Simulation summary

DFT-r2SCAN run on NdBi2O4Cl (space group P4/mmm), at 600 K finished: frequency at which the normalised accumulated lattice thermal conductivity for 100 nm crystallites reaches 50% = 67 cm^-1, frequency at which the normalised accumulated lattice thermal conductivity for 100 nm crystallites reaches 90% = 337 cm^-1
DFT-r2SCAN run on magnesium molybdate (space group No. 63), at 600 K finished: frequency at which the normalised accumulated lattice thermal conductivity for 100 nm crystallites reaches 50% = 98 cm^-1, frequency at which the normalised accumulated lattice thermal conductivity for 100 nm crystallites reaches 90% = 337 cm^-1
DFT-r2SCAN run on Pb2Ti4O9F2 (space group C2/m), at 300 K finished: frequency at which the normalised accumulated lattice thermal conductivity for 100 nm crystallites reaches 50% = 163 cm^-1, frequency at which the normalised accumulated lattice thermal conductivity for 100 nm crystallites reaches 90% = 438 cm^-1
r2SCAN+U run on Ta3W(PO4)6 (space group No. 146), at 300 K finished: frequency at which the normalised accumulated lattice thermal conductivity for 100 nm crystallites reaches 50% = 46 cm^-1
DFT-r2SCAN run on Ba2N2F (space group C2/c), at 300 K finished: frequency at which the normalised accumulated lattice thermal conductivity for 100 nm crystallites reaches 50% = 54 cm^-1
DFT-r2SCAN run on K3ScSi2O7 (space group No. 194), at 300 K finished: frequency at which the normalised accumulated lattice thermal conductivity for 100 nm crystallites reaches 90% = 369 cm^-1
DFT-r2SCAN run on wurtzite BAs (space group P63mc), at 300 K finished: frequency at which the normalised accumulated lattice thermal conductivity for 100 nm crystallites reaches 50% = 193 cm^-1, frequency at which the normalised accumulated lattice thermal conductivity for 100 nm crystallites reaches 90% = 268 cm^-1
r2SCAN+rVV10 run on RbVP2S7 (space group No. 5), at 300 K finished: frequency at which the normalised accumulated lattice thermal conductivity for 100 nm crystallites reaches 50% = 53 cm^-1, frequency at which the normalised accumulated lattice thermal conductivity for 100 nm crystallites reaches 90% = 255 cm^-1
r2SCAN+U run on Rb5LiNiSi2O8 (space group No. 15), at 300 K finished: frequency at which the normalised accumulated lattice thermal conductivity for 100 nm crystallites reaches 50% = 82 cm^-1, frequency at which the normalised accumulated lattice thermal conductivity for 100 nm crystallites reaches 90% = 482 cm^-1
DFT-r2SCAN run on Ba2YbSbO6 (space group Fm-3m), at 300 K finished: frequency at which the normalised accumulated lattice thermal conductivity for 100 nm crystallites reaches 50% = 110 cm^-1, frequency at which the normalised accumulated lattice thermal conductivity for 100 nm crystallites reaches 90% = 195 cm^-1
r2SCAN+rVV10 run on phosphorus (space group No. 164), at 300 K finished: frequency at which the normalised accumulated lattice thermal conductivity for 100 nm crystallites reaches 50% = 137 cm^-1, frequency at which the normalised accumulated lattice thermal conductivity for 100 nm crystallites reaches 90% = 207 cm^-1
r2SCAN+U run on MnGa4O8 (space group No. 12), at 300 K finished: frequency at which the normalised accumulated lattice thermal conductivity for 100 nm crystallites reaches 50% = 119 cm^-1, frequency at which the normalised accumulated lattice thermal conductivity for 100 nm crystallites reaches 90% = 273 cm^-1
DFT-r2SCAN run on AgCuSc2O4 (space group No. 187), at 600 K finished: frequency at which the normalised accumulated lattice thermal conductivity for 100 nm crystallites reaches 50% = 134 cm^-1, frequency at which the normalised accumulated lattice thermal conductivity for 100 nm crystallites reaches 90% = 328 cm^-1
DFT-r2SCAN run on Sc2VO4(AsO4) (space group I-4m2), at 300 K finished: frequency at which the normalised accumulated lattice thermal conductivity for 100 nm crystallites reaches 50% = 123 cm^-1, frequency at which the normalised accumulated lattice thermal conductivity for 100 nm crystallites reaches 90% = 297 cm^-1
r2SCAN+U run on MnAl2TiO6 (space group No. 146), at 300 K finished: frequency at which the normalised accumulated lattice thermal conductivity for 100 nm crystallites reaches 50% = 113 cm^-1, frequency at which the normalised accumulated lattice thermal conductivity for 100 nm crystallites reaches 90% = 314 cm^-1
DFT-r2SCAN run on chalcopyrite magnesium silicon nitride, at 300 K finished: frequency at which the normalised accumulated lattice thermal conductivity for 100 nm crystallites reaches 50% = 189 cm^-1, frequency at which the normalised accumulated lattice thermal conductivity for 100 nm crystallites reaches 90% = 384 cm^-1
r2SCAN+U run on LaCo3O6 (space group No. 12), at 300 K finished: frequency at which the normalised accumulated lattice thermal conductivity for 100 nm crystallites reaches 50% = 221 cm^-1, frequency at which the normalised accumulated lattice thermal conductivity for 100 nm crystallites reaches 90% = 359 cm^-1
DFT-r2SCAN run on AgRu(SO4)2 (space group No. 12), at 300 K finished: frequency at which the normalised accumulated lattice thermal conductivity for 100 nm crystallites reaches 50% = 125 cm^-1, frequency at which the normalised accumulated lattice thermal conductivity for 100 nm crystallites reaches 90% = 382 cm^-1
r2SCAN+U run on Mn3Fe2Ge3O12 (space group No. 230), at 300 K finished: frequency at which the normalised accumulated lattice thermal conductivity for 100 nm crystallites reaches 50% = 79 cm^-1, frequency at which the normalised accumulated lattice thermal conductivity for 100 nm crystallites reaches 90% = 361 cm^-1
DFT-r2SCAN run on IrAsS (space group No. 29), at 300 K finished: frequency at which the normalised accumulated lattice thermal conductivity for 100 nm crystallites reaches 50% = 98 cm^-1, frequency at which the normalised accumulated lattice thermal conductivity for 100 nm crystallites reaches 90% = 162 cm^-1
DFT-r2SCAN run on Cs2K2TeO5 (space group No. 136), at 300 K finished: frequency at which the normalised accumulated lattice thermal conductivity for 100 nm crystallites reaches 50% = 37 cm^-1, frequency at which the normalised accumulated lattice thermal conductivity for 100 nm crystallites reaches 90% = 373 cm^-1
r2SCAN+U run on RbMo(SO4)2 (space group No. 147), at 300 K finished: frequency at which the normalised accumulated lattice thermal conductivity for 100 nm crystallites reaches 50% = 56 cm^-1, frequency at which the normalised accumulated lattice thermal conductivity for 100 nm crystallites reaches 90% = 313 cm^-1
r2SCAN+U run on ZnMnF6 (space group No. 148), at 300 K finished: frequency at which the normalised accumulated lattice thermal conductivity for 100 nm crystallites reaches 50% = 71 cm^-1, frequency at which the normalised accumulated lattice thermal conductivity for 100 nm crystallites reaches 90% = 185 cm^-1
r2SCAN+rVV10 run on Cs2La2CeS6 (space group No. 12), at 600 K finished: frequency at which the normalised accumulated lattice thermal conductivity for 100 nm crystallites reaches 50% = 63 cm^-1, frequency at which the normalised accumulated lattice thermal conductivity for 100 nm crystallites reaches 90% = 117 cm^-1